{"formula": "AuPd2ScZn2", "sg": "P-3m1", "xc": "DFT-r2SCAN", "average volume per atom [Å^3/atom]": 15.7}
{"formula": "Ca4Hf3O10", "sg": "I4/mmm", "xc": "MGGAC", "hole effective mass m_h* harmonically averaged over directions [m_0]": 1.427}
{"formula": "GaGeNSr2", "sg": "P21/m", "case": "point defect B_Ge", "xc": "DFT-HSE06", "remark": "further charges may be stable", "(0/−) level relative to the valence band maximum [eV]": 0.10, "(0/−) level's depth below the conduction band minimum [eV]": 0.39}
{"formula": "O25Ta9V", "sg": "I-4", "case": "point defect v_Ta, at (x, y, z) = (0.12, 0.68, 1.0), Wyckoff 8g", "xc": "r²SCAN with HSE06 band edges", "remark": "further charges may be stable", "(2+/−) level relative to the valence band maximum [eV]": 1.34, "(2+/−) level's depth below the conduction band minimum [eV]": 2.70, "(−/5−) level relative to the valence band maximum [eV]": 2.30, "(−/5−) level's depth below the conduction band minimum [eV]": 1.75}
{"formula": "Ruddlesden-Popper Ba2ZrO4", "sg": "I4/mmm", "xc": "DFT-HSE06", "calculated minimum vertical gap between the valence and conduction bands [eV]": 4.78}
{"formula": "MgN4Ti3", "sg": "Pm-3m", "xc": "r²SCAN, from the Fermi surface", "average plasma frequency ω_p [eV]": 5.61}
{"formula": "F6MgW", "sg": "Fm-3m", "xc": "PET-MAD-S 1.6 (machine-learned potential)", "lowest zone-center optical phonon frequency (negative if imaginary) [cm⁻¹]": 70.35}
{"formula": "Fe5W3", "sg": "P4/mmm", "xc": "DFT-r2SCAN", "unit-cell parameter a [Å]": 2.991, "lattice parameter c [Å]": 11.71, "ρ [g/cc]": 13.17, "mean NN distance [Å]": 2.548, "shortest bond length from W to its first coordination sphere [Å]": 2.588, "largest W–ligand distance in the first coordination shell [Å]": 3.046}
{"formula": "Ga13Nb5", "sg": "Cmmm", "xc": "DFT-r2SCAN", "resistivity × MFP, worst axis [×10⁻¹⁶ Ω m²]": 46.4}
{"formula": "O5PW", "sg": "P212121", "xc": "r²SCAN+U", "average phonon frequency of the W atoms [cm⁻¹]": 194, "average phonon frequency of the P atoms [cm⁻¹]": 651, "average phonon frequency of the O atoms [cm⁻¹]": 496}
{"formula": "As4BeMgSn2", "sg": "I-4", "case": "point defect O_As", "xc": "r²SCAN+rVV10 with HSE06 band edges", "(+/0) level relative to the valence band maximum [eV]": 0.21, "(+/0) level's depth below the conduction band minimum [eV]": 1.06, "(0/−) level relative to the valence band maximum [eV]": 0.46, "(0/−) level's depth below the conduction band minimum [eV]": 0.81}
{"formula": "Ca2Ge4MnPd3", "sg": "P-4m2", "xc": "r²SCAN with spin–orbit coupling", "μ₀M_spin [T]": 0.21}
{"formula": "RbCuO", "sg": "I4/mmm", "case": "Ra substituting for Rb, 1 in 12", "xc": "DFT-r2SCAN", "remark": "doubtful", "total magnetic moment per cell [Bohr magnetons]": 0.333, "max. atomic spin moment m_s [Bohr magnetons]": 0.007}
{"formula": "ekanite (Ca2O20Si8Th)", "case": "at T = 300 K", "xc": "DFT-r2SCAN", "phonon frequency at which cumulative κ_lat reaches 90% of the total [cm⁻¹]": 614}
{"formula": "K2Np3O14Se2", "sg": "P-1", "xc": "DFT-r2SCAN", "electron band mass [m_0]": 32.00}
{"formula": "CN2O2Yb2", "sg": "P-3m1", "case": "at T = 300 K", "xc": "DFT-r2SCAN", "lattice thermal conductivity κ_L of an individual 100 nm crystallite along the a axis [W m-1 K-1]": 7.2, "b-axis lattice thermal conductivity of a single 100 nm grain [W m-1 K-1]": 7.2, "c-axis lattice thermal conductivity of a single 100 nm grain [W m-1 K-1]": 3.4}
{"formula": "Ga3Ge2RhScY2", "sg": "Amm2", "xc": "DFT-r2SCAN", "V_zz(Y) [×10²¹ V/m²]": 2.43, "yttrium electric field gradient (EFG) asymmetry parameter": 0.34, "V_zz(Sc) [×10²¹ V/m²]": 1.10, "scandium electric field gradient (EFG) asymmetry parameter": 0.09, "magnitude of the Sc quadrupole coupling constant [MHz]": 5.84, "highest Sc NQR frequency [MHz]": 1.25}
{"formula": "YAgSb2", "sg": "P4/nmm", "xc": "DFT-r2SCAN", "K_0 [GPa]": 70}
{"formula": "Ba2Y0.5Tm0.5RuO6", "sg": "Fm-3m", "case": "substitutionally disordered alloy", "xc": "DFT-r2SCAN", "formation energy [eV/atom]": -2.78}
{"formula": "Bi2CsO6V", "sg": "P-1", "xc": "r²SCAN+rVV10", "calculated band gap [eV]": 3.11}
{"formula": "Eu2GaO3F", "sg": "P4/nmm", "xc": "DFT-r2SCAN", "R at λ = 450 nm [%]": 10, "R at λ = 550 nm [%]": 16, "R at λ = 633 nm [%]": 18, "R at λ = 650 nm [%]": 18}
{"formula": "Nb14PdRh", "sg": "Cmmm", "xc": "DFT-r2SCAN", "R at λ = 450 nm [%]": 56, "R at λ = 550 nm [%]": 65, "R at λ = 633 nm [%]": 67, "R at λ = 650 nm [%]": 67}
{"formula": "HgS", "sg": "Pmmn", "xc": "DFT-PBEsol", "lowest zone-center optical phonon frequency (negative if imaginary) [cm⁻¹]": 18.03}
{"formula": "ZrO2 (110) (Fm-3m) with a SiO2 (10-10) (P3221) overlayer", "xc": "r²SCAN+rVV10 with HSE06 band edges", "valence-band offset (SiO2 minus ZrO2) [eV]": -0.0848, "conduction-band offset (SiO2 minus ZrO2) [eV]": 2.78}